| formula | space group | system | functional | remark | result |
|---|---|---|---|---|---|
| Ba5Si2N6 | P212121 | N on Si's site, site 4a at 0.19 0.38 0.15 | r2SCAN with HSE06 band edges | - | (+/-) defect level above the top of the valence band 1.34 eV; (+/-) defect level below the bottom of the conduction band 1.13 eV; (-/3-) defect level above the top of the valence band 2.22 eV |
| anti-K2NiF4-type Ca$_4$Sb$_2$O | - | nitrogen incorporated on the oxygen sublattice (NO) | r2SCAN+rVV10 with HSE06 band edges | - | (0/-) defect level above the top of the valence band 0.01 eV; (0/-) defect level below the bottom of the conduction band 1.53 eV |
| ZnAlSbTe | R3m, #160 | vacancy on the antimony sublattice (VSb) | DD-RSH-CAM | further charges may be stable | (3+/+) defect level above the top of the valence band 0.37 eV; (3+/+) defect level below the bottom of the conduction band 1.91 eV; (+/-) defect level above the top of the valence band 0.99 eV; (+/-) defect level below the bottom of the conduction band 1.29 eV; (-/3-) defect level above the top of the valence band 1.65 eV; (-/3-) defect level below the bottom of the conduction band 0.63 eV |
| silicon-nitrogen-oxygen glass (40 at.% Si, 40 at.% N and 20 at.% O) | - | oxygen-on-nitrogen antisite (ON), site-to-site average | HSE | this method failed its lab check in oxides; a learned potential made the glass | (+/0) defect level above the top of the valence band 2.98 eV; (+/0) defect level below the bottom of the conduction band 1.70 eV; (0/-) defect level above the top of the valence band 2.03 eV; (0/-) defect level below the bottom of the conduction band 2.66 eV |
| tetragonal Al$_2$S$_3$ | - | aluminum-on-sulfur antisite (AlS), Wyckoff position 16h (0, 0.02, 0.41) | HSE | further charges may be stable | (3+/+) defect level above the top of the valence band 1.45 eV; (3+/+) defect level below the bottom of the conduction band 1.14 eV; (+/-) defect level above the top of the valence band 2.47 eV; (+/-) defect level below the bottom of the conduction band 0.12 eV |
| hexagonal La$_2$O$_3$ | - | nitrogen–silicon complex (NO–SiLa) | HSE | N_O–Si_La(+5) may not be converged | (5+/3+) defect level above the top of the valence band 1.73 eV; (5+/3+) defect level below the bottom of the conduction band 3.58 eV |
| C2H10N2O6P2Zn2 | P21/c | Cl on O's site, site 4e at 0.43 0.73 0.2 | r2SCAN+rVV10 with HSE06 band edges | - | (+/0) defect level above the top of the valence band 3.70 eV; (+/0) defect level below the bottom of the conduction band 3.39 eV; (0/-) defect level above the top of the valence band 3.90 eV; (0/-) defect level below the bottom of the conduction band 3.20 eV |
| Ba$_2$Ho(BO$_3$)$_2$Cl | P2$_1$/m, #11 | silicon incorporated on the boron sublattice (SiB), 2e Wyckoff site, (x, y, z) = (0.62, 0.25, 0.27) | DD-RSH-CAM | 4f levels left out | (+/0) defect level above the top of the valence band 5.75 eV; (+/0) defect level below the bottom of the conduction band 2.05 eV; (0/-) defect level above the top of the valence band 5.81 eV; (0/-) defect level below the bottom of the conduction band 1.99 eV |
| CeSiO$_4$ | I4$_1$/amd, #141 | praseodymium incorporated on the cerium sublattice (PrCe) | HSE | further charges may be stable; 4f levels left out | (+/0) defect level above the top of the valence band 0.30 eV; (+/0) defect level below the bottom of the conduction band 2.88 eV; (0/-) defect level above the top of the valence band 0.30 eV; (0/-) defect level below the bottom of the conduction band 2.87 eV |
| Ga$_2$GeTe | I$\bar{4}$2d, #122 | nitrogen incorporated on the tellurium sublattice (NTe) | HSE | - | (0/-) defect level above the top of the valence band 0.01 eV; (0/-) defect level below the bottom of the conduction band 1.12 eV |
| Ba$_2$ZnO$_3$ | C2/c, #15 | zinc interstitial (Zn$_{i}$) | HSE | further charges may be stable | (2+/0) defect level above the top of the valence band 3.00 eV; (2+/0) defect level below the bottom of the conduction band 1.40 eV |
| C9H7NO4Zn | C2/c | C vacancy, site 8f at 0.22 0.28 0.77 | HSE | - | (2+/0) defect level above the top of the valence band 1.74 eV; (2+/0) defect level below the bottom of the conduction band 2.96 eV |
| K$_2$AgAs$_3$Se$_6$ | P2$_1$/c, #14 | nitrogen incorporated on the selenium sublattice (NSe), 4e Wyckoff site, (x, y, z) = (0.22, 0.09, 0.92) | HSE | - | (0/-) defect level above the top of the valence band 0.55 eV; (0/-) defect level below the bottom of the conduction band 1.58 eV |
| Li$_3$SbO$_4$ | P2/c, #13 | oxygen interstitial (O$_{i}$) | HSE | - | (+/0) defect level above the top of the valence band 1.97 eV; (+/0) defect level below the bottom of the conduction band 3.17 eV; (0/2-) defect level above the top of the valence band 4.11 eV; (0/2-) defect level below the bottom of the conduction band 1.03 eV |
| InAsS3 | Cmc21 | interstitial H | DD-RSH-CAM | - | (+/-) defect level above the top of the valence band 1.11 eV; (+/-) defect level below the bottom of the conduction band 0.44 eV |
| MgAl$_2$S$_4$ | R$\bar{3}$m, #166 | aluminum interstitial (Al$_{i}$) | HSE | further charges may be stable | (3+/2+) defect level above the top of the valence band 1.03 eV; (3+/2+) defect level below the bottom of the conduction band 1.95 eV; (2+/+) defect level above the top of the valence band 1.10 eV; (2+/+) defect level below the bottom of the conduction band 1.88 eV |
| AgCuHgGeS$_4$ | I$\bar{4}$, #82 | interstitial hydrogen atom (H$_{i}$) | r2SCAN with HSE06 band edges | - | (+/0) defect level above the top of the valence band 1.03 eV; (+/0) defect level below the bottom of the conduction band 0.01 eV |
| ordered Ga$_{0.2}$Al$_{0.8}$P | Imm2, #44 | vacancy on the aluminum sublattice (VAl), 4d site at (0, 0.4, 0) | HSE | further charges may be stable | (3+/+) defect level above the top of the valence band 0.81 eV; (3+/+) defect level below the bottom of the conduction band 1.46 eV |
| B-Ta$_2$O$_5$ | C2/c, #15 | interstitial ruthenium atom (Ru$_{i}$) | r2SCAN with HSE06 band edges | further charges may be stable | (4+/3+) defect level above the top of the valence band 1.85 eV; (4+/3+) defect level below the bottom of the conduction band 2.84 eV; (3+/2+) defect level above the top of the valence band 2.15 eV; (3+/2+) defect level below the bottom of the conduction band 2.54 eV; (2+/+) defect level above the top of the valence band 3.91 eV; (2+/+) defect level below the bottom of the conduction band 0.78 eV |
| NaYRuH$_6$ | F$\bar{4}$3m, #216 | vacancy on the ruthenium sublattice (VRu) | HSE | - | (2+/0) defect level above the top of the valence band 2.23 eV; (2+/0) defect level below the bottom of the conduction band 1.71 eV; (0/2-) defect level above the top of the valence band 2.89 eV; (0/2-) defect level below the bottom of the conduction band 1.06 eV |
| NaCdAs | Pnma | Cd vacancy | r2SCAN with HSE06 band edges | - | (0/-) defect level above the top of the valence band 0.02 eV; (0/-) defect level below the bottom of the conduction band 0.22 eV; (-/2-) defect level above the top of the valence band 0.08 eV; (-/2-) defect level below the bottom of the conduction band 0.16 eV |
| rhombohedral YOF | R$\bar{3}$m, #166 | interstitial tungsten atom (W$_{i}$) | DD-RSH-CAM | further charges may be stable | (2+/+) defect level above the top of the valence band 5.74 eV; (2+/+) defect level below the bottom of the conduction band 2.79 eV; (+/0) defect level above the top of the valence band 6.89 eV; (+/0) defect level below the bottom of the conduction band 1.65 eV |
| CsBiF$_6$ | R$\bar{3}$, #148 | tin incorporated on the bismuth sublattice (SnBi) | r2SCAN with HSE06 band edges | further charges may be stable | (0/-) defect level above the top of the valence band 3.61 eV; (0/-) defect level below the bottom of the conduction band 1.79 eV |
| Zn$_2$SnSiP$_4$ | I$\bar{4}$, #82 | tin-on-zinc antisite (SnZn), site at 0 0 0, multiplicity 2, Wyckoff letter a | DD-RSH-CAM | - | (2+/+) defect level above the top of the valence band 1.56 eV; (2+/+) defect level below the bottom of the conduction band 0.47 eV; (+/0) defect level above the top of the valence band 1.64 eV; (+/0) defect level below the bottom of the conduction band 0.39 eV |